Formula & System & Functional & Remark & Result \\
\hline
amorphous aluminum-nitrogen-oxygen (42.9 at.% Al, 14.3 at.% N and 42.9 at.% O) & Cl$_{O}$ center & HSE06 & this method failed its lab check in oxides; a learned potential made the glass; the carrier often lies away from the defect & standard deviation over sites of the transition level above valence band (+1/0) 0.39 eV; standard deviation over sites of the transition level above valence band (0/-1) 0.39 eV; standard deviation over sites of the transition level above valence band (+1/-1) 0.38 eV \\
amorphous aluminum-oxygen (40 at.% Al and 60 at.% O) & N$_{i}$ center & HSE06 & this method failed its lab check; a learned potential made the glass & standard deviation over sites of the transition level above valence band (+1/0) 0.21 eV; standard deviation over sites of the transition level above valence band (0/-1) 0.41 eV; standard deviation over sites of the transition level above valence band (-1/-2) 0.42 eV; standard deviation over sites of the transition level above valence band (-2/-3) 0.84 eV; standard deviation over sites of the transition level above valence band (0/-2) 0.35 eV; standard deviation over sites of the transition level above valence band (-1/-3) 0.49 eV \\
amorphous tungsten-oxygen (25 at.% W and 75 at.% O) & O$_{i}$ center & HSE06 & this method failed its lab check; a learned potential made the glass; often metastable & standard deviation over sites of the transition level above valence band (0/-1) 0.35 eV \\
amorphous HfO2 & Sr on Hf's site & HSE06 & this method failed its lab check; a learned potential made the glass & standard deviation over sites of the transition level above valence band (0/-1) 0.30 eV; standard deviation over sites of the transition level above valence band (-1/-2) 0.23 eV; standard deviation over sites of the transition level above valence band (0/-2) 0.22 eV \\
amorphous LaAlO3 & Ga on La's site & HSE06 & this method failed its lab check; a learned potential made the glass; the carrier often lies away from the defect & standard deviation over sites of the transition level above valence band (+1/0) 0.24 eV \\